{"compound": "Ta3WB4", "space_group": "Pm", "method": "r2SCAN meta-GGA", "cell volume [Å³]": 88.10, "number of atoms in the cell": 8}